First-principles data

Pd₇Mg₃ (space group C2/m, No. 12) / DFT (r2SCAN) / electronic DOS at the Fermi energy: 0.59 per eV per atom
In₂Pd₃Ce (space group Pnma, No. 62) / DFT (r2SCAN) / minimum palladium–indium bond distance d_min: 2.73 angstrom / minimum cerium–palladium bond distance d_min: 2.90 angstrom
Mo₂S₃Se (space group Pmc2₁, No. 26), free-standing 2D crystal, 4L / r²SCAN+D3(BJ) (remark: doubtful) / surface electron affinity: 5.60 eV
Ir₂V₃ (space group P4/mmm, No. 123) / PBEsol+DMFT / computed Eg: 0.00 eV
Bi4As3Se (space group Pm) / r²SCAN+rVV10 / E_f: -0.07 eV per atom
PZT 50/50 (space group I4mm, No. 107) / DFT (r2SCAN) / energy above the ground-state hull: 31 meV per atom / crystal binding energy relative to isolated atoms: 5.92 eV per atom / mass per unit volume: 7.94 g/cm^3 / SOC-corrected formation energy: -2.548 eV per atom
LaPdBi (space group F-43m) / r²SCAN+rVV10 / electron effective mass m*: 0.49 m_e
gadolinium oxide (space group R3̄c, No. 167) / r²SCAN shifted to the HSE06 gap / ordinary-ray index of refraction at a wavelength of 589 nm: 2.04 / nc(589 nm): 1.99 [lab value: Gd2O3 (Ia-3): refractive index = 1.96, refractive index = 1.96 (single crystal, median index)]
CaY2TiO6 (space group R3), on the lattice of CaIn2TiO6 / DFT-PBEsol / lowest zone-center optical phonon frequency (negative if imaginary): 158.8 1/cm / ε∞ (isotropic average): 4.622 / polarization-averaged long-wavelength refractive index: 2.150 / double refraction (ne − no): -0.053
HgP (space group R-3m) / r²SCANh / high-frequency dielectric constant ε∞: 18.76 / lowest optical phonon frequency at Γ: 15 1/cm / highest optical phonon frequency for q → 0 including the nonanalytic term: 537 1/cm
BiIn₂Zn (space group R3m, No. 160) / r²SCAN+rVV10 / principal component of the electric field gradient at the zinc site: 1.86 ×10²¹ V/m² / EFG asymmetry (Zn): 0.00 / magnitude of CQ(Zn): 5.49 MHz / highest Zn NQR frequency: 1.65 MHz / principal component of the electric field gradient at the bismuth site: 14.5 ×10²¹ V/m² / EFG asymmetry (Bi): 0.00
Zn₅SeTe₄ (space group I4̄m2, No. 119) / DFT-PBEsol / harmonic mean of the directional hole effective masses: 0.194 m_e
C₁₁H₁₁ClN₂O₂S (space group P1̄, No. 2) / r²SCAN+rVV10 / minimum hydrogen–nitrogen bond distance d_min: 1.01 angstrom / minimum carbon–hydrogen bond distance d_min: 1.08 angstrom / minimum carbon–nitrogen bond distance d_min: 1.32 angstrom / minimum carbon–oxygen bond distance d_min: 1.35 angstrom / C–C nearest-neighbor distance: 1.36 angstrom / minimum carbon–sulfur bond distance d_min: 1.72 angstrom
zinc-blende ZnTe, N_Te–Vac_Zn pair / hybrid DFT (HSE06) (remark: N_Te–v_Zn(+2) can rearrange into a lower defect; the host may rearrange around N_Te–v_Zn(+2); N_Te–v_Zn(+1) can rearrange into a lower defect; the host may rearrange around N_Te–v_Zn(+1); N_Te–v_Zn can rearrange into a lower defect) / double donor level (+2/+1) above Ev: 0.06 eV / double donor level (+2/+1) below Ec: 2.18 eV
In₄Cu₂Ni (space group R3̄m, No. 166), +3% isotropic strain within the (0001) plane / DFT-PBEsol / DOS within ~0.2 eV of EF: 0.439 states/eV per atom / mean in-plane normal stress in the tension-positive convention: 2.934 GPa
PtPb₄ on a Ge(111) substrate / r²SCAN with HSE06 band edges (remark: this method failed its lab check) / Ec − EF at the interface: 0.62 eV / EF − Ev at the interface: 0.03 eV